Formula  Symmetry  System  Theory  Result
ordered Ge0.25Si0.75  No. 187  -3% biaxial strain in the (0001) plane  PBEsol on HSE06 bands + spin-orbit coupling  electron mobility at 300 K (mean over directions) 389.6 cm²/(V s); electron mobility at 300 K (in the strained plane, on average) 337.8 cm²/(V s); electron mobility at 300 K (normal to the strained plane) 493.1 cm²/(V s); hole mobility at 300 K (normal to the strained plane) 1420 cm²/(V s)
InGa2P2As  I-4m2  +1.2% biaxial strain in the (001) plane  PBEsol on HSE06 bands + spin-orbit coupling  electron mobility at 300 K (mean over directions) 3549 cm²/(V s); electron mobility at 300 K (in the strained plane, on average) 3671 cm²/(V s); electron mobility at 300 K (normal to the strained plane) 3305 cm²/(V s); hole mobility at 300 K (mean over directions) 226.9 cm²/(V s); hole mobility at 300 K (in the strained plane, on average) 226.6 cm²/(V s); hole mobility at 300 K (normal to the strained plane) 227.5 cm²/(V s)